Simulation summary

Within EAM (force field), intermetallic WPd2Pt (Fmmm, No. 69) is found to have a cell volume (16 atoms) of 252.5 Å³.
the strontium copper oxide Sr2CuO4 (I4/mmm, No. 139) was studied in r2SCAN, where its unit cell volume (14 atoms) equals 181.7 Å³.
intermetallic Ti2TcGa (P4/mmm, No. 123) was studied in r2SCAN, where its cell volume equals 60.68 Å³, its number of atoms in the cell equals 4 and its volume per atom equals 15.17 Å³.
Within PBEsol, intermetallic V3Mo3Pd2 (R32, No. 155) is found to have a conventional cell volume (hexagonal axes) of 342.5 Å³ and a number of atoms in the cell of 24.
LaPdRuSn2 (I-4m2) was studied in PET-MAD-S 1.6 (machine-learned potential), where its unit-cell volume (Z = 2) equals 225.5 Å³.
the lithium dysprosium sulfide Li3DyS3 (P-31m, No. 162) was studied in r2SCAN, where its conventional cell volume (14 atoms) equals 266.8 Å³.
Within SOGGA11, the scandium bismuth sulfide Sc3Bi2S (Immm, No. 71) is found to have a volume of the unit cell (Z = 2) of 290.9 Å³.
Within PBEsol, Zr6FeTeS (P-6) is found to have a conventional cell volume of 171.7 Å³ and a number of atoms in the cell of 9.
Within r2SCAN, the thorium osmium boride ThOs2B2 (Fddd, No. 70) is found to have a volume of the conventional unit cell of 606.4 Å³ and a number of formula units Z of 8.
Sr4Cu3Ag (Pmm2) was studied in r2SCAN, where its cell volume equals 233.0 Å³ and its number of formula units Z equals 1.
ZrWC2 (P-6m2) was studied in PET-OMat-S (machine-learned potential), where its unit cell volume (4 atoms) equals 45.93 Å³.
Within r²SCAN+rVV10, Ge2 O3 (R-3, No. 148) is found to have a unit cell volume (hexagonal axes, Z = 6) of 396.5 Å³.